Formula & Space group & Case & Theory & Result & observed \\
\hline
CdSnO3 & R3c & - & DFT (PBEsol) & lowest optical phonon at the zone centre (negative if imaginary) 93.38 cm⁻¹ & - \\
RhSbTe & P2$_1$/c & - & r2SCAN meta-GGA & states at the Fermi level per eV per atom of its element (Rh 4d) 0.12; states at the Fermi level per eV per atom of its element (Sb 5s) 0.025; states at the Fermi level per eV per atom of its element (Sb 5p) 0.069; states at the Fermi level per eV per atom of its element (Te 5s) 0.014; states at the Fermi level per eV per atom of its element (Te 5p) 0.083 & - \\
Rh$_4$AuMg$_3$ & P4/mmm & - & PET-OMat-S (machine-learned potential) & energy of formation -0.30 eV per atom & - \\
C$_{10}$H$_2$I$_2$O$_2$S$_2$ & P2$_1$/c & - & optB88-vdW & hole mass (harmonic mean over directions) 1.481 m_e & - \\
Tl$_4$CaMn$_3$F$_{12}$ & Im$\bar{3}$m & - & r2SCAN+U & energy above hull 12 meV/atom; density 6.56 g/cm³; formation energy with spin-orbit coupling -2.711 eV/atom & - \\
LaCu2ScO2Se2 & P4mm & - & r2SCAN meta-GGA & field gradient Vzz (La) 0.96 ×10²¹ V/m²; field gradient's asymmetry (La) 0.00; quadrupole coupling size (La) 4.78 MHz; highest NQR line (La) 1.02 MHz; field gradient Vzz (Cu) 1.82 ×10²¹ V/m²; field gradient's asymmetry (Cu) 0.68 & - \\
Ni$_4$Ge$_3$Si & P2$_1$/m & - & DFT (PBEsol) & superconducting temperature at other mu star (0.10) 0.00 K; superconducting temperature at other mu star (0.16) 0.00 K & - \\
rock-salt LiI & - & - & RPBE & elastic constant C33 25.3 GPa; elastic constant C44 13.3 GPa; elastic constant C66 13.3 GPa & C44 = 13.5 GPa (single crystal, 298 K) \\
KNd(SO$_4$)$_2$ & P2$_1$/c & - & r2SCAN meta-GGA & energy of formation -2.27 eV per atom & - \\
CuGaBr4 & I-4 & Te substituting for Br, 1 in 20 & r2SCAN+rVV10 & net spin moment of the cell 1 μB & - \\
Na$_2$LaBiSe$_4$ & P2/m & - & DFT (PBEsol) & energy of formation -1.22 eV per atom & - \\
ZnTeO$_4$ & P2/c & at 600 K & r2SCAN meta-GGA & lattice thermal conductivity within one 100 nm grain (a) 2.6 W/(m K); lattice thermal conductivity within one 100 nm grain (b) 2.2 W/(m K); lattice thermal conductivity within one 100 nm grain (c) 3.0 W/(m K) & - \\